DFT results

Calculations on monoclinic Ag$_{3}$PS$_{2}$Te$_{2}$ (C2) with MACE-MPA-0 (machine-learned potential) (remark: doubtful: it relaxed to a cell whose proportions differ from the given one's by over 8%) yield a volume of the unit cell of 420.4 Å³, a number of atoms in the cell of 16 and a volume per atom of 26.27 Å³.

Calculations on trigonal Ir$_{2}$Ni (P$\bar{3}$m1) with PBEsol yield a volume of the conventional unit cell (Z = 1) of 39.01 Å³.

With r2SCAN, we obtain for Ti2NiAl3 (P3m1) a unit cell volume (6 atoms) of 91.77 Å³.

Calculations on tetragonal HfSnO$_{4}$ (I$\bar{4}$m2) with r2SCAN yield a volume of the unit cell (Z = 2) of 165.9 Å³ and a volume per atom of 13.83 Å³.

With PET-OMat-S (machine-learned potential), we obtain for rhombohedral Bi$_{2}$FeAlO$_{6}$ (R3) (remark: not the ground state) a unit cell volume (hexagonal axes) of 364.2 Å³ and a number of atoms in the cell of 30.

With r2SCAN+rVV10, we obtain for MgPd2Si (Pnma) a unit cell volume (Z = 4) of 247.5 Å³.

With PBE, we obtain for cubic LuYOsAu (F$\bar{4}$3m) a conventional cell volume (Z = 4) of 333.5 Å³.

Calculations on rhombohedral ordered Ga$_{0.25}$Al$_{0.75}$As (R3m) with r2SCAN yield a conventional cell volume (hexagonal axes, 24 atoms) of 548.5 Å³.